{"formula": "AsTe3", "sg": "Cmmm, #65", "xc": "r2SCAN+rVV10", "formation energy relative to the convex hull [meV atom⁻¹]": 112, "cohesive energy [eV per atom]": 2.54, "Fermi-level density of states [per eV per atom]": 0.53, "bare electronic specific heat coefficient γ [mJ/(mol K²)]": 5.00, "crystal density [g/cc]": 6.66, "formation enthalpy with spin-orbit coupling [eV per atom]": 0.106}
{"formula": "Ru2Ni", "sg": "Cmcm", "case": "(001) surface, 4.2 Å film", "xc": "PBEsol+DMFT", "Sommerfeld constant [mJ/(mol K²)]": 15.141}
{"formula": "CsLaCdTe3", "sg": "Cmcm, #63", "xc": "r2SCAN+rVV10", "isochoric molar heat capacity at 50 K [J/(mol K)]": 91.2, "isochoric molar heat capacity at 100 K [J/(mol K)]": 129.0, "isochoric molar heat capacity at 200 K [J/(mol K)]": 144.0, "isochoric molar heat capacity at 298 K [J/(mol K)]": 147.0, "isochoric molar heat capacity at 600 K [J/(mol K)]": 148.8, "isochoric molar heat capacity at 1000 K [J/(mol K)]": 149.4}
{"formula": "YBi2Cu2O4Se2", "sg": "I4/mmm, #139", "xc": "r2SCAN+rVV10", "phonon contribution to the entropy (T = 50 K) [J/(mol K)]": 38, "phonon contribution to the entropy (T = 100 K) [J/(mol K)]": 112, "phonon contribution to the entropy (T = 200 K) [J/(mol K)]": 238, "phonon contribution to the entropy (T = 298 K) [J/(mol K)]": 329, "phonon contribution to the entropy (T = 600 K) [J/(mol K)]": 507, "phonon contribution to the entropy (T = 1000 K) [J/(mol K)]": 645}
{"formula": "amorphous Hf67Al33 oxynitride with 14% N", "xc": "r2SCAN+rVV10", "remark": "a learned potential made the glass", "vibrational entropy at 300 K [k_B per atom]": 2.20, "zero-point energy [meV atom⁻¹]": 74.5}
{"formula": "ZrTi2Ni3PdAs4", "sg": "Pm, #6", "xc": "r²SCAN", "formation energy relative to the convex hull [meV atom⁻¹]": 40, "cohesive energy [eV per atom]": 4.83, "Fermi-level density of states [per eV per atom]": 0.19, "bare electronic specific heat coefficient γ [mJ/(mol K²)]": 4.8, "crystal density [g/cc]": 7.37}
{"formula": "Sc3Al5O12", "sg": "Ia-3d, #230", "xc": "a learned potential, harmonic, at constant volume, on a structure that the potential relaxed and DFT didn't", "harmonic vibrational heat capacity at T = 298 K using a machine-learning force field (MLFF) [J/(mol K)]": 334}
{"formula": "amorphous In16Ge18Se37S29", "xc": "r2SCAN+rVV10", "remark": "a learned potential made the glass", "vibrational entropy at 300 K [k_B per atom]": 4.44, "zero-point energy [meV atom⁻¹]": 32.3}
{"formula": "Ga4PAs2Sb", "sg": "Pmm2, #25", "xc": "GGA-PBEsol", "minimum optical phonon frequency ω_min at the Γ point (imaginary modes negative) [1/cm]": 55.80, "directionally averaged linear coefficient of thermal expansion (CTE) at 300 K [×10⁻⁶ K⁻¹]": 6.040, "mode-averaged Grüneisen parameter at T = 300 K": 0.738, "constant-pressure heat capacity at 300 K [J/(mol K)]": 185.52, "S at 298.15 K [J/(mol K)]": 263.36}
{"formula": "2H-GaSb", "xc": "GGA-PBEsol", "minimum optical phonon frequency ω_min at the Γ point (imaginary modes negative) [1/cm]": 37.85, "directionally averaged linear coefficient of thermal expansion (CTE) at 300 K [×10⁻⁶ K⁻¹]": 6.068, "basal-plane linear expansion coefficient α_⊥ at 300 K [×10⁻⁶ K⁻¹]": 5.758, "linear thermal expansivity along c at 300 K [×10⁻⁶ K⁻¹]": 6.687, "mode-averaged Grüneisen parameter at T = 300 K": 0.679, "constant-pressure heat capacity at 300 K [J/(mol K)]": 47.76, "experimental value": "GaSb (F-43m): Grüneisen parameter = 0.75 (high-temperature value, thermal expansion), heat capacity = 11.6 cal/(mol K) (298 K, calorimetry); GaSb (zincblende, F-43m): linear thermal expansion coefficient = 6.9 10⁻⁶/K (300 K)"}
{"formula": "K2CePu2S6", "sg": "C2/m, #12", "xc": "r2SCAN+rVV10", "formation energy relative to the convex hull [meV atom⁻¹]": 28, "cohesive energy [eV per atom]": 4.89, "Fermi-level density of states [per eV per atom]": 0.89, "bare electronic specific heat coefficient γ [mJ/(mol K²)]": 23.1, "crystal density [g/cc]": 4.67, "formation enthalpy with spin-orbit coupling [eV per atom]": -1.975}
{"formula": "Mn2Rh3Sn", "sg": "Cmmm, #65", "xc": "r²SCAN", "formation energy relative to the convex hull [meV atom⁻¹]": 20, "cohesive energy [eV per atom]": 4.87, "Fermi-level density of states [per eV per atom]": 0.20, "bare electronic specific heat coefficient γ [mJ/(mol K²)]": 2.82, "crystal density [g/cc]": 9.98, "formation enthalpy with spin-orbit coupling [eV per atom]": -0.527}
{"formula": "LuTaB4", "sg": "Immm, #71", "xc": "r²SCAN", "formation energy relative to the convex hull [meV atom⁻¹]": 23, "cohesive energy [eV per atom]": 7.02, "Fermi-level density of states [per eV per atom]": 0.12, "bare electronic specific heat coefficient γ [mJ/(mol K²)]": 1.68, "crystal density [g/cc]": 11.24, "formation enthalpy with spin-orbit coupling [eV per atom]": -0.845}
{"formula": "MgIn2Bi2", "sg": "Cm", "xc": "r2SCAN+rVV10", "formation energy relative to the convex hull [meV atom⁻¹]": 86, "cohesive energy [eV per atom]": 2.48, "Fermi-level density of states [per eV per atom]": 0.24, "bare electronic specific heat coefficient γ [mJ/(mol K²)]": 2.80, "crystal density [g/cc]": 7.35, "formation enthalpy with spin-orbit coupling [eV per atom]": -0.031}
{"formula": "Au4Sn5Bi", "sg": "Immm, #71", "xc": "r²SCAN", "formation energy relative to the convex hull [meV atom⁻¹]": 97, "cohesive energy [eV per atom]": 3.24, "Fermi-level density of states [per eV per atom]": 0.45, "bare electronic specific heat coefficient γ [mJ/(mol K²)]": 10.7, "crystal density [g/cc]": 10.12, "formation enthalpy with spin-orbit coupling [eV per atom]": -0.028}
{"formula": "Sc2Si", "sg": "P4/nmm", "xc": "r²SCAN", "formation energy relative to the convex hull [meV atom⁻¹]": 67, "cohesive energy [eV per atom]": 4.89, "Fermi-level density of states [per eV per atom]": 0.65, "bare electronic specific heat coefficient γ [mJ/(mol K²)]": 4.62, "crystal density [g/cc]": 3.22}